First-principles data

compound	space group	system	theory	remark	result
Ca2Ge	Pnma	Ge vacancy	r2SCAN with HSE06 band edges	further charges may be stable	ZPL position for electron capture by a center of charge +2 0.39 eV; reorganization energy for electron capture by the q = +2 defect 0.18 eV; mean energy of the phonons coupled to electron capture by a center of charge +2 22 meV; Huang–Rhys factor (lower bound) for electron capture in the +2 charge state 8.3; classical barrier height Eb for radiationless electron capture at defect charge +2 0.06 eV
V₄ZnGaC₂	P6̄m2	-	r2SCAN	-	size of the Ga NMR quadrupolar coupling CQ 54.9 MHz; Ga NQR frequency ν_NQR (highest line) 27.4 MHz; C-site Vzz 0.16 ×10²¹ V/m²; quadrupole asymmetry parameter for carbon 0.00
BaZn₂Ga₂	I4/mmm	-	r2SCAN	-	intraband plasma frequency 5.72 eV; rms Fermi velocity ⟨v_F²⟩^(1/2) 8.03 ×10⁵ m/s; ρλ 12.6 ×10⁻¹⁶ Ω m²; smallest principal plasma frequency 4.55 eV; ħω_p (max) 6.22 eV; ρλ along the most favorable axis 10.7 ×10⁻¹⁶ Ω m²
Sc₆C₂O₂N	C2/m	-	r2SCAN	-	mean imaginary dielectric constant ε₂ due to interband transitions at wavelengths of 800 to 2500 nm 8.5
MnNi2Rh5	I4/mmm	-	r2SCAN	-	formation energy from the elements -0.1 eV per atom
Cd₄BeTe₅	Imm2	temperature: 300	r2SCAN+rVV10	-	lattice thermal conductivity κL in the c direction at 300 K from the phonon BTE with the r2SCAN functional 3.17 W m-1 K-1
Gd₃MoO₇	Pnma	-	r2SCAN+U	-	μ_0M_s 0.63 T
CsKPbBr₄	I4mm	-	r2SCAN shifted to the HSE06 gap + SOC	-	ordinary refractive index at 589 nm 2.23; c-axis refractive index at 589 nm 1.97